DFT results

Formula	Symmetry	System	Functional	Remark	Result	experiment
Li4TcH5	I4/m	-	r²SCAN	-	energy above hull 0.0 meV/atom; cohesive energy 2.83 eV/atom; density 2.69 g/cm³	-
CuFeCo₁₀	Cm	-	GGA-PBEsol	-	density 9.360 g/cm³; mean distance to the nearest neighbour 2.437 Å; lattice constant a 4.938 Å; lattice constant b 7.984 Å; lattice constant c 6.499 Å; β of the conventional cell 101.1 °	-
AlZnCuPd	P4mm	-	r²SCAN	-	absorption of a small sphere in water (400 to 700 nm) 27 μm²/μm³; absorption of a small sphere in water (700 to 1350 nm) 2.7 μm²/μm³	-
Cr₄BaSb₂O₁₂	I4/m	-	r2SCAN+U	-	quadrupole coupling size (Cr) 4.81 MHz; highest NQR line (Cr) 2.74 MHz; field gradient Vzz (Sb) 4.99 ×10²¹ V/m²; field gradient's asymmetry (Sb) 0.31; quadrupole coupling size (Sb) 65.5 MHz; highest NQR line (Sb) 19.3 MHz	-
CoFe₃BaKAs₄	Ccc2	double counting: fixed, bands: r2scan, kelvin: 600	r2SCAN+DMFT at 600 K with a fixed double counting	-	magnetic ions' share of the states at the poorer edge of the gap by DMFT, taken as 0 if there is no gap or a wide band sets it 0.00 %	-
AgRuO3	R-3c	-	r²SCAN	-	electron density of states mass 13 m_e; effective density of conduction states at 300 K 1.2e+21 per cm³; distance to the next conduction band of its spin 0.00 eV; hole mass 1.4 m_e; hole density of states mass 4.1 m_e; effective density of valence states at 300 K 2.1e+20 per cm³	-
RbScS2	P63/mmc	-	r²SCAN	-	calculated band gap 2.18 eV	-
MoV₂CrO₆	R3	-1.6% equibiaxial strain in (0001)	r²SCAN	doubtful	density of states within about 0.2 eV of the Fermi level 0.642 states/eV per atom; spin polarisation near the Fermi level -19.08 %; largest spin moment on one atom 2.604 μB	-
MnSO4·H2O	C2/c	-	r2SCAN+U	-	shear modulus 21.2 GPa; Young's modulus 55.3 GPa; Poisson ratio 0.30; density 2.91 g/cm³; hydrostatic bulk modulus 40.9 GPa; universal anisotropy index 1.3	density = 2.95 g/cm³ (monoclinic, 298 K)
BaSr3Ni	Pm-3m	-	r²SCAN	-	mean interband ε2 from 800 to 2500 nm 22	-
Rh₆MgB₅	C2/m	-	r²SCAN	-	mean interband ε2 from 800 to 2500 nm 25	-
Pd₃Sc₂Y	P4/mmm	-	r²SCAN	-	volume 19.0 Å³/atom	-
MnZn₃Se₄	P4̄3m	-	r²SCAN	-	volume 23.6 Å³/atom	-
AlBiO₃	Pcca	-	MS1	-	formation energy -2.15 eV/atom	-
SnNi₁₂Sb₃	P4/mmm	-	r²SCAN	-	reflectance (450 nm) 46 %; reflectance (550 nm) 58 %; reflectance (633 nm) 66 %; reflectance (650 nm) 66 %	-
film of InGaSb₂(100) [zincblende (110)] on Zn₂SnO₄(100) [spinel (110)]	-	-	r2SCAN+rVV10	-	work of separation 1.22 J/m²; shortest distance across 2.11 Å; interface dipole -0.91 eV	-